Computed values

Sc₄Pd₂Ga (R3̄m, no. 166) by DFT (r2SCAN) => nearest-neighbour Sc–Pd distance 2.76 angstrom, nearest-neighbour Sc–Ga distance 2.89 angstrom
Li₄FeWTe₂O₁₂ (P1, no. 1) by r²SCAN+U => nearest-neighbour Te–O distance 1.89 angstrom, nearest-neighbour W–O distance 1.90 angstrom, nearest-neighbour Li–O distance 1.91 angstrom, nearest-neighbour Fe–O distance 1.95 angstrom